ordered NiGe0.5Si0.5 [Pmn21] by r2SCAN => average Bader charge of Ni -0.33 e, average Bader charge of Ge 0.16 e, average Bader charge of Si 0.50 e
Ga-jadeite (GaNaO6Si2) by r2SCAN => average Bader charge of Na 0.89 e, average Bader charge of Ga 2.08 e, average Bader charge of Si 3.33 e, average Bader charge of O -1.61 e
InOY3 [C2/c] by r2SCAN => average Bader charge of Y 1.23 e, average Bader charge of In -2.15 e, average Bader charge of O -1.54 e
GeSe5Sr4 [I4] by r²SCAN+rVV10 => average Bader charge of Sr 1.50 e, average Bader charge of Ge 0.75 e, average Bader charge of Se -1.35 e
CuSCN [P63mc] by r2SCAN => average Bader charge of Cu 0.66 e, average Bader charge of C 0.61 e, average Bader charge of N -1.36 e, average Bader charge of S 0.08 e
Zr3Rh2Si3 [Cmcm] by r2SCAN => average Bader charge of Zr 1.50 e, average Bader charge of Rh -1.30 e, average Bader charge of Si -0.63 e
EuYbH2Br2 [P4mm] by r2SCAN => average Bader charge of Eu 1.46 e, average Bader charge of Yb 1.52 e, average Bader charge of H -0.71 e, average Bader charge of Br -0.78 e
Na5O5Pu [C2/m] by r²SCAN+U => average Bader charge of Na 0.85 e, average Bader charge of Pu 2.51 e, average Bader charge of O -1.36 e